DFT results

crystal	space group	theory	result
CsRb2TlCl6	R-3	r2SCAN+rVV10	hole mass (in the ab plane) 8.4 m_e; hole mass (along c) 10 m_e
tetragonal BYNO	I4/m	r2SCAN meta-GGA	hole mass (in the ab plane) 2.9 m_e; hole mass (along c) 2.1 m_e
Cs3BaGe2Cl9	P-3m1	r2SCAN+rVV10	hole mass (in the ab plane) 0.43 m_e; hole mass (along c) 0.62 m_e
monoclinic Cs4AgBr2Cl	P2/m	r2SCAN+rVV10	hole mass (along b) 1.2 m_e; hole mass (at 2° from [10−1]) 9.4 m_e
RbAgO	I4/mmm	r2SCAN meta-GGA	hole mass (along c) 1.6 m_e
CuV3(PO4)4	Pm	r2SCAN+U	hole mass (along b) 3.9 m_e; hole mass (along a) 4.2 m_e
trigonal LiPuVF6	P-31c	r2SCAN+U	hole mass (along c) 39 m_e
triclinic C30H18O6	P-1	r2SCAN+rVV10	hole mass (at 11° from [011]) 0.64 m_e; hole mass (at 19° from b) 2.5 m_e; hole mass (at 4° from the normal to the bc plane) 19 m_e
rhombohedral RaIrF6	R-3	r2SCAN meta-GGA	hole mass (in the ab plane) 24 m_e; hole mass (along c) 15 m_e
rhombohedral SrBi2O3(TeO3)	R3	r2SCAN meta-GGA	hole mass (in the ab plane) 1.4 m_e; hole mass (along c) 2.9 m_e
trigonal TlPdRhF6	P312	r2SCAN meta-GGA	hole mass (in the ab plane) 6.6 m_e; hole mass (along c) 3.0 m_e
CsCaIBr2	I4/mcm	r2SCAN+rVV10	hole mass (in the ab plane) 4.5 m_e; hole mass (along c) 1.3 m_e
trigonal Cu2MgS2	P-3m1	r2SCAN meta-GGA	hole mass (in the ab plane) 1.6 m_e; hole mass (along c) 0.51 m_e
C8H12N2O6	P21	r2SCAN+rVV10	hole mass (at 16° from a) 13 m_e; hole mass (at 16° from the normal to the ab plane) 32 m_e
C12H11IO	P-1	r2SCAN+rVV10	hole mass (at 6° from [111]) 3.2 m_e; hole mass (at 11° from [01−1]) 21 m_e
tetragonal vanadium dioxide	P4/ncc	r2SCAN+U	hole mass (in the ab plane) 7.3 m_e; hole mass (along c) 1.5 m_e
Engel's salt (KMgH9C2O10)	-	r2SCAN meta-GGA	hole mass (at 44° from a) 11 m_e; hole mass (at 44° from the normal to the bc plane) 33 m_e
monoclinic Tl2CdUBr8	P2/m	r2SCAN+U	hole mass (at 6° from c) 1.8 m_e; hole mass (along b) 4.9 m_e; hole mass (at 6° from the normal to the bc plane) 5.2 m_e
monoclinic Tl2US2Br4	C2/m	r2SCAN+rVV10	hole mass (at 21° from [101]) 2.5 m_e; hole mass (at 12° from [10−1]) 3.4 m_e; hole mass (along b) 6.0 m_e
monoclinic Sr(N3)Br	P2_1/m	r2SCAN meta-GGA	hole mass (along a) 1.1 m_e; hole mass (along b) 1.5 m_e; hole mass (normal to the ab plane) 30 m_e
triclinic InVO(PO4)	P-1	r2SCAN+U	hole mass (at 7° from a) 13 m_e; hole mass (at 12° from c) 21 m_e
monoclinic Rb2NaLaCl6	P2_1/c	r2SCAN+rVV10	hole mass (at 5° from the normal to the ab plane) 16 m_e; hole mass (along b) 16 m_e; hole mass (at 5° from a) 18 m_e
monoclinic Cs2K4Be2O5	C2/m	r2SCAN meta-GGA	hole mass (along b) 18 m_e; hole mass (at 11° from the normal to the bc plane) 19 m_e
tetragonal actinium oxychloride	P4/nmm	r2SCAN meta-GGA	hole mass (in the ab plane) 1.8 m_e; hole mass (along c) 17 m_e